{"compound": "O5 Pt2 S1 Si2", "space_group": "Cm", "method": "r2SCAN+rVV10", "remark": "doubtful: the cell and its end members may not have kept one structure", "mixing enthalpy with respect to C2/m PtSiS₃ and C2/m PtSiO₃ [meV per atom]": 152.8}